First-principles data

Q: What does r2SCAN+rVV10 give for CaAgBi2 (P4/mmm)?
A: The principal EFG component V_zz at the Ca site is -0.37 ×10²¹ V/m², the asymmetry parameter of the electric field gradient at Ca is 0.00, the absolute value of the nuclear quadrupole coupling constant of calcium is 0.368 MHz, the maximum calcium nuclear quadrupole resonance (NQR) frequency is 0.079 MHz, the principal EFG component V_zz at the Ag site is -1.04 ×10²¹ V/m² and the asymmetry parameter of the electric field gradient at Ag is 0.00.

Task: estimate the DFT (r2SCAN) result for ZrNi2K2S4 (P-1).
Answer: principal EFG component V_zz at the K site -1.88 ×10²¹ V/m², asymmetry parameter of the electric field gradient at K 0.16, absolute value of the nuclear quadrupole coupling constant of potassium 2.74 MHz, maximum potassium nuclear quadrupole resonance (NQR) frequency 1.38 MHz, principal EFG component V_zz at the Ni site 6.52 ×10²¹ V/m² and asymmetry parameter of the electric field gradient at Ni 0.07

Task: estimate the r2SCAN+rVV10 result for Bi2Ag5Br12 (P-1).
Answer: principal EFG component V_zz at the Bi site -17.4 ×10²¹ V/m², asymmetry parameter of the electric field gradient at Bi 0.36, absolute value of the nuclear quadrupole coupling constant of bismuth 177 MHz and maximum bismuth nuclear quadrupole resonance (NQR) frequency 29.2 MHz

Task: estimate the DFT (r2SCAN) result for Pt3Sr4Ge (Pmm2).
Answer: principal EFG component V_zz at the Ge site -2.03 ×10²¹ V/m² and absolute value of the nuclear quadrupole coupling constant of germanium 9.62 MHz

Task: estimate the r2SCAN+U result for Tl2ZnCoF6 (Fm-3m).
Answer: principal EFG component V_zz at the Tl site 0.023 ×10²¹ V/m², asymmetry parameter of the electric field gradient at Tl 0.31, principal EFG component V_zz at the Zn site -0.134 ×10²¹ V/m², asymmetry parameter of the electric field gradient at Zn 0.07, absolute value of the nuclear quadrupole coupling constant of zinc 0.394 MHz and maximum zinc nuclear quadrupole resonance (NQR) frequency 0.118 MHz

Task: estimate the DFT (r2SCAN) result for PtRh2Mn (P4/mmm).
Answer: principal EFG component V_zz at the Mn site -0.81 ×10²¹ V/m², absolute value of the nuclear quadrupole coupling constant of manganese 6.48 MHz, maximum manganese nuclear quadrupole resonance (NQR) frequency 1.93 MHz, principal EFG component V_zz at the Rh site 2.33 ×10²¹ V/m² and asymmetry parameter of the electric field gradient at Rh 0.03

Task: estimate the r2SCAN+U+rVV10 result for RhCo2RbCl8 (R-3).
Answer: principal EFG component V_zz at the Rb site 3.76 ×10²¹ V/m², asymmetry parameter of the electric field gradient at Rb 0.00, absolute value of the nuclear quadrupole coupling constant of rubidium 12.1 MHz, maximum rubidium nuclear quadrupole resonance (NQR) frequency 6.07 MHz, principal EFG component V_zz at the Co site 1.23 ×10²¹ V/m² and asymmetry parameter of the electric field gradient at Co 0.00

Q: What does DFT (r2SCAN) give for SrMg2Zn3 (Cmcm)?
A: The principal EFG component V_zz at the Sr site is 0.09 ×10²¹ V/m², the asymmetry parameter of the electric field gradient at Sr is 0.14, the absolute value of the nuclear quadrupole coupling constant of strontium is 0.649 MHz, the maximum strontium nuclear quadrupole resonance (NQR) frequency is 0.108 MHz, the principal EFG component V_zz at the Mg site is 0.32 ×10²¹ V/m² and the asymmetry parameter of the electric field gradient at Mg is 0.70.